Calculated properties

Task: estimate the PBE0 result for scheelite-type ThGeO4.
Answer: total magnetic moment 0.00 μB/formula unit

Task: estimate the GGA-PBEsol result for RhCuAg2 (space group P4/mmm).
Answer: total magnetic moment 0.40 μB/formula unit

Task: estimate the LAK result for rock-salt PbTe (space group #225).
Answer: total magnetic moment 0.00 μB/formula unit

Task: estimate the r2SCAN meta-GGA result for GdNi2Be3 (space group #191).
Answer: total magnetic moment 7.67 μB/formula unit